Calculations on orthorhombic Ag4BaSe3 in Cmcm, no. 63 with r2SCAN+rVV10 yield a unit-cell volume of 755.8 Å³ and a number of atoms in the cell of 32.
With r2SCAN, we obtain for cubic ScF3 in Pm-3m, no. 221 a unit-cell volume of 65.88 Å³ and a number of formula units Z of 1.
Calculations on monoclinic TcCu2O4Cl3 in P2_1, no. 4 with r2SCAN yield a conventional cell volume of 388.4 Å³, a number of formula units Z of 2 and a volume per atom of 19.42 Å³.
With r2SCAN+rVV10, we obtain for SrS3 in P-421m a conventional cell volume of 176.6 Å³ and a number of formula units Z of 2.
With r2SCAN+rVV10, we obtain for hexagonal BiAg2Sr2As in P-6m2, no. 187 a volume of the conventional unit cell (6 atoms) of 162.5 Å³ and a volume per atom of 27.09 Å³.
Calculations on rhombohedral TiZrAs2 in R-3m, no. 166 with LDA yield a unit cell volume (hexagonal axes) of 213.6 Å³, a number of formula units Z of 3 and a volume per atom of 17.80 Å³.
With r2SCAN+rVV10, we obtain for Co2CuIn7 in I4/mmm a unit cell volume of 788.0 Å³ and a number of atoms in the cell of 40.
With r2SCAN, we obtain for YIrAs in P-62m a unit cell volume of 164.2 Å³ and a number of atoms in the cell of 9.
With PBEsol, we obtain for tetragonal NbTiO4 in P-42_1m, no. 113 a volume of the unit cell of 132.7 Å³, a number of atoms in the cell of 12 and a volume per atom of 11.06 Å³.
With r2SCAN, we obtain for TaTiV5Pd in Immm a unit-cell volume of 230.7 Å³, a number of formula units Z of 2 and a volume per atom of 14.42 Å³.
Calculations on tetragonal NbCoF6 in P4_2/mcm, no. 132 with PBE+U yield a unit-cell volume of 200.2 Å³ and a number of formula units Z of 2.
With r2SCAN, we obtain for hexagonal Nb3Ta3La2O18 in P-6, no. 174 a unit cell volume (26 atoms) of 456.0 Å³.
With PBE, we obtain for orthorhombic VSeO5 in Pnma, no. 62 a unit cell volume of 405.6 Å³, a number of formula units Z of 4 and a volume per atom of 14.49 Å³.
With PBE+D3, we obtain for double perovskite Cs2CuBiCl6 in Fm-3m a volume of the unit cell of 1188 Å³ and a number of atoms in the cell of 40.
Calculations on ZrTe in P4/nmm with r2SCAN+rVV10 yield a unit cell volume (4 atoms) of 101.1 Å³ and a volume per atom of 25.28 Å³.
With PET-OMat-S+D3(BJ) (machine-learned potential), we obtain for tetragonal AlAgSe2 in P-4m2, no. 115 a volume of the conventional unit cell of 96.79 Å³ and a number of atoms in the cell of 4.
Calculations on rhombohedral GaPt3 in R-3m, no. 166 with AM05 yield a unit-cell volume (hexagonal axes) of 175.3 Å³ and a number of atoms in the cell of 12.
Calculations on RuCo2Ni2Al5 in R3m with PET-OMat-S (machine-learned potential) yield a unit cell volume (hexagonal axes) of 366.3 Å³ and a number of atoms in the cell of 30.
With PBEsol, we obtain for trigonal ZrHfHg2Si2 in P-3m1, no. 164 a unit cell volume (6 atoms) of 109.3 Å³.
Calculations on orthorhombic WOClF in Immm, no. 71 with r2SCAN+rVV10 yield a volume of the conventional unit cell (16 atoms) of 258.1 Å³.
With r2SCAN, we obtain for tetragonal ZnNbTiHf in P4mm, no. 99 a unit cell volume (4 atoms) of 71.36 Å³.
With r2SCAN+rVV10, we obtain for triclinic Cd2AsSe4F in P1, no. 1 a unit-cell volume (Z = 10) of 2018 Å³.
Calculations on MgHg3S4 in P-43m with r2SCAN yield a volume of the conventional unit cell of 201.1 Å³ and a number of atoms in the cell of 8.
Calculations on trigonal SnGe6Si in P3m1, no. 156 with HSEsol yield a cell volume V of 186.6 Å³ and a number of formula units Z of 1.
Calculations on AlTe in R3m with MACE-MPA-0+D3(BJ) (machine-learned potential) yield a unit-cell volume (hexagonal axes) of 368.1 Å³ and a number of atoms in the cell of 12.
Calculations on hexagonal Co4NdC in P6/mmm, no. 191 with PBE yield a unit cell volume (Z = 2) of 149.8 Å³ and a volume per atom of 12.48 Å³.
Calculations on rhombohedral Cu3Ac3P4 in R-3m, no. 166 with r2SCAN yield a cell volume V (hexagonal axes, 30 atoms) of 675.3 Å³ and a volume per atom of 22.51 Å³.
With BLYP, we obtain for monoclinic TaBiBa2O6 a conventional cell volume of 338.0 Å³, a number of atoms in the cell of 20 and a volume per atom of 16.90 Å³.
With vdW-DF2, we obtain for orthorhombic Al2Rh2Y in Fmmm, no. 69 a volume of the conventional unit cell of 380.6 Å³, a number of formula units Z of 4 and a volume per atom of 19.03 Å³.
With PBEsol, we obtain for rhombohedral AgBa2P in R-3m, no. 166 a cell volume V (hexagonal axes, 12 atoms) of 439.1 Å³.
Calculations on monoclinic MoHg7Mg7LiSe8S8 in Pm, no. 6 with r2SCAN+rVV10 yield a unit cell volume of 807.7 Å³ and a number of formula units Z of 1.
With PET-OMat-S (machine-learned potential), we obtain for InAl4P2As3 in Cm a unit cell volume of 468.8 Å³, a number of atoms in the cell of 20 and a volume per atom of 23.44 Å³.